DFT results

Compound	Symmetry	System	Theory	Remark	Result
antiperovskite Mn3NSn	-	-	r2SCAN meta-GGA	-	electronic density of states N(E_F) with SO coupling 0.33 per eV per atom
CsI4RbSr	I4mm	-	r²SCAN+rVV10	-	splitting of the top two valence bands 0.00 eV
Na2Mg(PO4)F	Pbcn	-	r2SCAN meta-GGA	-	P 3p electron count per atom (filled states) 1.1; centroid of the occupied P 3p PDOS (E_VBM = 0) -4.58 eV; O 2p electron count per atom (filled states) 5.2; centroid of the occupied O 2p PDOS (E_VBM = 0) -2.32 eV; F 2p electron count per atom (filled states) 5.8; centroid of the occupied F 2p PDOS (E_VBM = 0) -3.09 eV
AuScOSe	P2221	-	r2SCAN meta-GGA	-	EFG tensor eigenvalue V_zz for Se -18.1 ×10²¹ V/m²; Se quadrupolar asymmetry parameter η_Q 0.40
Cmcm TiSi2(021) deposited on Pnma YAlO3(100), coincidence cell 2	-	-	r²SCAN+rVV10	this method failed a lab check: work of separation	work per unit area to separate the interface into two free surfaces 1.32 J m-2
Sr2SiSe2S2	P21/m	holes	HSE06 + SOC	-	thermopower at room temperature for a doping level of 1e+18 cm⁻³ 595 μV/K; thermopower at room temperature for a doping level of 1e+19 cm⁻³ 397 μV/K; thermopower at room temperature for a doping level of 1e+20 cm⁻³ 202 μV/K; thermopower at room temperature for a doping level of 1e+21 cm⁻³ 49 μV/K
BaGaPd	-	(110)-oriented film, film thickness ~10 Å, plane indexed on the ordered lattice, Sr replacing the outermost Ba atoms	DFT (PBEsol)	-	work function φ 2.57 eV
GeO4Sc2	R-3m	at a pressure of 6 GPa	HSE06 hybrid DFT	-	theoretical band gap 3.10 eV
Hf3In2	R-3m	-	DFT (PBEsol)	-	N(E) within ~0.2 eV of E_F 0.974 states/eV per atom
N4Ti4V	I4/m	-	r2SCAN meta-GGA	-	site magnetic moment (max.) 1.23 μB; spontaneous magnetization 0.18 T; magnitude of the spin polarization at the Fermi level 36 %; ferromagnetic stabilization energy relative to the lowest competing magnetic order 45 meV per magnetic atom
Mg3Ag2Al	Fd-3m	-	r2SCAN meta-GGA	-	Ag 4d electron count per atom (filled states) 9.8; barycentre of the filled part of the Ag 4d band referenced to the Fermi energy -5.90 eV; Al 3p electron count per atom (filled states) 3.3; barycentre of the filled part of the Al 3p band referenced to the Fermi energy -3.24 eV
Ga2Ge5Ni4(01-15) surface	R-3m	spin-paired calculation	DFT (PBEsol)	-	E_surf 0.93 J m-2
AlCoF5	C2/m	-	r²SCAN+U shifted to the HSE06 gap	-	RI (long-wavelength limit) 1.43; ε_∞ 2.05; index of refraction n for 589 nm light 1.44; birefringence Δn at long wavelengths 0.018; optical birefringence at 589 nm 0.019; V-number 94
Bi2BrNdO4	P4/mmm	Se-on-Br substitution, at the chemical potential limit most favorable to the defect	r²SCAN with HSE06 band edges	-	formation energy (charge 0, Fermi level at VBM) 0.62 eV; formation energy (charge -1, Fermi level at VBM) 1.73 eV
La2Y2Ag	I4/mmm	-	r2SCAN meta-GGA	-	B_0 40 GPa
C8H6N2O2S4	P-1	at 1.5 GPa	rVV10	-	m_e* 0.75 m_e
Au2PdSn4	C2/m	-	r2SCAN meta-GGA	-	4d-projected local density of states at the Fermi level per eV per palladium atom 0.14; 5d-projected local density of states at the Fermi level per eV per gold atom 0.078; 5s-projected local density of states at the Fermi level per eV per tin atom 0.068; 5p-projected local density of states at the Fermi level per eV per tin atom 0.39
ScCu2	I4/mmm	-	r2SCAN meta-GGA	-	Δa/a_0 in percent at a ΔV/V_0 of 1% 0.36; percent expansion of the c axis for 1% volume expansion 0.27
GaInO4Zn	R3m	Mn-on-Ga substitution	the study of a defect (r²SCAN, along one configuration coordinate)	-	full width at half maximum of the defect emission at room temperature 0.67 eV; defect electron-phonon coupling strength (Huang-Rhys S) 13.1
CaNi3Si2	P6/mmm	-	r2SCAN meta-GGA	metallic, and in good metals electrons carry most of the heat	B/G ratio 1.83; speed of sound (longitudinal) 6.69 km s⁻¹; sound velocity v_T (shear mode) 3.76 km s⁻¹; Debye velocity 4.19 km s⁻¹; Debye temperature 520 K; minimum lattice thermal conductivity κ_min 1.4 W/(m·K)
BaOs(PO4)2	C2/m	-	r2SCAN meta-GGA	-	ΔH_f -2.31 eV/atom
orthorhombic Se2Si	Ibam	self-localized electron	r²SCAN+rVV10	no self-trapped carrier was found	energy gain of the trapped state over the delocalized state 0.00 eV
TiSi/BeTe(110) interface	-	-	r²SCAN with HSE06 band edges	this method failed a lab check: a barrier's change between two contacts on one III–V crystal; this method failed a lab check: a barrier's change between two nitrides or other such compounds on Si or Ge	n-type SBH 1.42 eV; p-type SBH 0.99 eV
AgAl4Ni2Rh	P4/mmm	-	HSE06 hybrid DFT	-	lowest zone-center optical phonon frequency (negative if imaginary) 98.01 cm⁻¹
Ga4La3Pt4	Immm	-	r2SCAN meta-GGA	-	⟨V_Bader⟩(La) 20.5 Å^3; ⟨V_Bader⟩(Pt) 25.6 Å^3; ⟨V_Bader⟩(Ga) 15.3 Å^3
AgPdSi2Y	I-4m2	-	r2SCAN meta-GGA	-	4d-projected local density of states at the Fermi level per eV per yttrium atom 0.47; 4d-projected local density of states at the Fermi level per eV per palladium atom 0.21; 4d-projected local density of states at the Fermi level per eV per silver atom 0.075; 3p-projected local density of states at the Fermi level per eV per silicon atom 0.26
Al2Bi2Cl8Cu2S3	P6_3/m	-	r²SCAN+rVV10	-	unsigned quadrupole coupling constant (QCC) of Al 5.13 MHz; highest ν_NQR(Al) 1.54 MHz; EFG tensor eigenvalue V_zz for S -6.56 ×10²¹ V/m²; S quadrupolar asymmetry parameter η_Q 0.34; unsigned quadrupole coupling constant (QCC) of S 11.0 MHz; highest ν_NQR(S) 5.61 MHz
Ca6Au3Zn	P21/m	-	r2SCAN meta-GGA	-	Drude plasma frequency 2.35 eV; RMS Fermi velocity 3.15 ×10⁵ m/s; λ × ρ_0 30.5 ×10⁻¹⁶ Ω m²; ħω_p,min 1.95 eV; maximum plasma energy ħω_p 2.75 eV; product of resistivity and electron mean free path along the most favourable axis 24.0 ×10⁻¹⁶ Ω m²
Br9K3Mn2Tl	P-3m1	-	HSE06 hybrid DFT	-	maximum absolute local magnetic moment on Mn (atomic-sphere integration) 4.43 μB; maximum absolute local magnetic moment on Tl (atomic-sphere integration) 0.21 μB
AuNi2Pt8	C2/m	-	r²SCAN + SOC	-	Ni orbital moment for magnetization along the b axis -0.008 μB; Au orbital moment for magnetization along the b axis 0.000 μB; Ni orbital magnetic moment (spin quantization axis along [0.08 0 1]) 0.005 μB; Au orbital magnetic moment (spin quantization axis along [0.08 0 1]) 0.004 μB
Fd-3m LiGa(110)/I-42d ZnSnSb2(100) interface, coincidence cell 2	-	-	r²SCAN+rVV10 with HSE06 band edges	this method failed a lab check: a barrier's change between two metals on one substrate	n-type SBH 0.269 eV; p-type SBH 0.0933 eV
CdInSbTe	R3m	Te vacancy	HSE06 hybrid DFT	further charges may be stable	charge-state transition level (+2/0) referenced to the VBM 0.52 eV; charge-state transition level (+2/0) under the CBM 0.29 eV